Calculated properties

[HISS] AlW4 (I4/m): conventional cell volume = 154.5 Å³, number of formula units Z = 2
[r2SCAN] trigonal Bi8Pt4PdNi3 (P-3m1, no. 164): volume of the conventional unit cell (Z = 1) = 346.2 Å³